Ba₂BiInTe₅ (barium bismuth indium telluride) [Cmc2₁] was studied in r²SCAN+rVV10 shifted to the HSE06 gap, where its computed absorption edge offset above E_g equals 0.21 eV, its threshold energy for direct absorption of 10 per micrometer equals 2.39 eV, its direct absorption coefficient at 589 nm equals 6.5 per μm and its theoretical maximum power conversion efficiency of a 0.5 μm thick solar cell from direct absorption equals 25.8 %.
GaVO₄ (gallium vanadium oxide) [I4₁/amd] (on the lattice of ScVO4) was studied in HSE06, where its computed E_g equals 3.79 eV.